Computed values

Q: What does DFT-r2SCAN give for KC2Sb [P21/m]?
A: The calculated density is 3.01 g/cm3, the decomposition energy (negative if stable) is 47 meV/atom, the atomisation energy per atom is 4.90 eV per atom and the DOS(E_F) is 0.15 per eV per atom.

Q: What does DFT-r2SCAN give for InNa2BS4 [I-4]?
A: The energy separation between the two highest valence bands is 0.47 eV.

Task: estimate the DFT-r2SCAN result for the (001) surface of Zn2YGe2 [Cmcm] (7.9 Å film).
Answer: density of electronic states g(E) within roughly 0.2 eV on either side of the Fermi level 0.389 states/eV per atom

Task: estimate the r2SCAN+rVV10 and PBEsol+U result for In4MnZnS8 [Cm] (remark: signs depend on the cell's orientation).
Answer: piezoelectric coefficient d11 -7.8 pC/N, piezoelectric coefficient d12 0.4 pC/N, piezoelectric coefficient d13 0.4 pC/N, piezoelectric coefficient d15 -1.0 pC/N, piezoelectric coefficient d24 -1.7 pC/N and piezoelectric coefficient d26 1.3 pC/N

Q: What does DFT-r2SCAN give for Sc4IrCu3 [P4/mmm]?
A: The ε_2^inter(0.5 eV) is 72, the ε_2^inter(0.75 eV) is 29, the ε_2^inter(1 eV) is 18, the ε_2^inter(1.25 eV) is 9.1, the ε_2^inter(1.5 eV) is 7.4 and the ε_2^inter(2 eV) is 8.8.

Task: estimate the DFT-r2SCAN result for Sn7NiY3 [Amm2].
Answer: L* value 82, colour parameter a* 0.00, colour coordinate b* 1 and CIELAB chroma C* 1

Task: estimate the RPA@r2SCAN result for RuNb3 [Pm-3n].
Answer: E_form -0.21 eV per atom

Q: What does DFT-r2SCAN give for Al2NbTi3C2 [P3m1]?
A: The calculated density is 4.66 g/cm3, the decomposition energy (negative if stable) is 7 meV/atom, the atomisation energy per atom is 6.12 eV per atom and the DOS(E_F) is 0.33 per eV per atom.

Q: What does DFT-PBEsol give for CuNiTiSi2 [I-4m2] (on the lattice of ZrNiCuSi2)?
A: The frequency of the lowest Γ-point optical mode (negative values denote imaginary frequencies) is 146.8 cm^-1.

Q: What does r2SCAN+rVV10 give for the aluminum arsenide (110)/silicon(100) interface, fit 2?
A: The work of separation is 1.37 J/m², the d_min (film–substrate) is 2.36 angstrom and the interfacial dipole shift is -0.297 eV.

Q: What does a dielectric-dependent hybrid + spin-orbit coupling give for the barium titanate/lead titanate interface on a (001) BaTiO3 substrate (remark: this method failed a lab check: barrier for electrons)?
A: The conduction band offset (PbTiO3 relative to BaTiO3) is 0.0783 eV.

Q: What does r2SCAN+rVV10 give for amorphous Zn50In39Sn11 oxide (remark: a learned potential made the glass)?
A: The minimum thermal conductivity at 300 K (Cahill-Pohl model) is 0.91 W/mK, the glass-limit thermal conductivity from Cahill's formula for T ≫ Θ_D is 1.0 W/mK, the longitudinal acoustic (LA) sound velocity v_LA is 5.01 km s⁻¹ and the transverse sound speed c_T is 2.49 km s⁻¹.